Hf3Rh2Pd2 in C2/m was studied in DFT-r2SCAN, where its lightness in the CIE L*a*b* color space equals 74, its color coordinate a* equals 1, its b* coordinate in CIELAB colour space equals 1 and its chroma C* equals 1.

cubic Co3Ge7 in Im-3m, no. 229 was studied in DFT-r2SCAN, where its lightness in the CIE L*a*b* color space equals 81, its color coordinate a* equals -3, its b* coordinate in CIELAB colour space equals 3 and its chroma C* equals 4.

Within DFT-r2SCAN, cubic Nb9Mo7 in Pm-3m, no. 221 is found to have a lightness in the CIE L*a*b* color space of 80, a color coordinate a* of 1, a b* coordinate in CIELAB colour space of -2 and a chroma C* of 2.

trigonal YPt2CuSi2 in P-3m1, no. 164 was studied in DFT-r2SCAN, where its lightness in the CIE L*a*b* color space equals 79, its color coordinate a* equals 4, its b* coordinate in CIELAB colour space equals 24 and its chroma C* equals 24.